Computed values

Cu₂O [No. 224], O-site F, in the growth that favours it most; r2SCAN with HSE06 band edges; formation energy E_f of the defect with charge -1 for a Fermi level at the top of the valence band: 2.36 eV
InGa2N3 [Cmc21], Mg on Ga's site, in equilibrium with the phases into which the crystal would decompose; r2SCAN with HSE06 band edges (remark: further charges may be stable); formation energy E_f of the defect with charge 0 for a Fermi level at the top of the valence band: 1.94 eV; formation energy E_f of the defect with charge -1 for a Fermi level at the top of the valence band: 2.07 eV